First-principles data

Formula	Space group	Method	Result
Hf$_2$Bi	I4/mmm	r²SCAN+rVV10	unit cell volume 275.2 Å³; number of formula units Z 4; volume per atom 22.93 Å³
La$_3$Ga$_5$SnO$_{14}$	P321	r²SCAN	unit-cell volume (Z = 1) 306.8 Å³
Co$_2$Ni	Pnma	GGA-PBEsol	volume of the conventional unit cell (Z = 4) 124.3 Å³; volume per atom 10.36 Å³
KPd$_{11}$Ag$_{24}$	Cm	r²SCAN	unit cell volume (Z = 2) 1208 Å³; volume per atom 16.78 Å³